Computed values

r2SCAN meta-GGA gives HfBe13 intermetallic in Fm-3c a minimum Be–Be interatomic distance of 2.11 Å and a minimum hafnium–beryllium bond distance d_min of 2.91 Å. r2SCAN+rVV10 predicts that Mg(0001) [P6_3/mmc] with a LaCu2(0001) [P6/mmm] overlayer has an interface separation energy of 1.99 J m⁻², a shortest interfacial contact distance of 2.48 Å and a contact potential V_c of 0.478 eV. r2SCAN meta-GGA predicts that uranium iron boride (UFe2B6) in Immm has a g(E_F) of 0.53 per eV per atom. MACE-MPA-0 (machine-learned potential) predicts that lutetium copper oxide (Lu3CuO6) in P-1 (+1% uniaxial strain along [100]) has a lowest q = 0 optical phonon frequency ν_opt (minus sign if imaginary) of 78.74 1/cm. r2SCAN meta-GGA predicts that YRh4In intermetallic in F-43m has a mean atoms-in-molecules (AIM) charge on Y of 1.71 e, a mean atoms-in-molecules (AIM) charge on Rh of -0.56 e and a mean atoms-in-molecules (AIM) charge on In of 0.51 e. r2SCAN meta-GGA predicts that a defect pair of Si incorporated on the Ga sublattice and B incorporated on the Ga sublattice (SiGa–BGa) in hexagonal GaN has a relative energy of the most stable configuration found at 4.5 Å separation (q = +1, closest pair set to zero) of -0.11 eV. mBEEF gives magnesium zinc oxide (MgZn5O6) in P-3m1 (at 12 GPa) a volume of 9.3 Å³/atom. r2SCAN+U gives Tl2CuNp3O12 in P-1 a Cu spin moment magnitude (with SOC) of 0.69 μ_B and a net spin moment μ_S from a spin-orbit calculation of 1.93 μB per formula unit. r2SCAN meta-GGA gives Sr3LaO4 in C2/m a heat of formation of -2.95 eV atom⁻¹. r2SCAN meta-GGA predicts that iron aluminum silicide (Fe5Al2Si) in I4/mmm has a d ln M/d ln V of 1.28. r2SCAN+rVV10 with HSE06 band edges gives the H self-interstitial (H_i) in NaBr·2H2O in P2_1/c a (+1/-1) level relative to the valence band maximum of 3.41 eV and a (+1/-1) level's depth below the conduction band minimum of 2.33 eV. r2SCAN+rVV10 gives the (001) surface plane of hafnium cobalt germanide (Hf3CoGe2) in Pnma (10.3 Å film) (remark: doubtful: it includes the strain energy of another functional's geometry) a surface energy γ of 2.14 J m⁻².